[LDA] B2 CaTl: volume of the unit cell = 52.83 Å³, number of formula units Z = 1
[MS-PBEl] Hf₃Ti₂In [Cmmm, no. 65]: cell volume = 242.1 Å³, number of atoms in the cell = 12
[r²SCAN] Zr₃Co₃Si [C2/m, no. 12]: cell volume (28 atoms) = 446.0 Å³
[PBEsol] Be₃Mg₂CdSe₆ [C2, no. 5]: cell volume V (Z = 2) = 514.0 Å³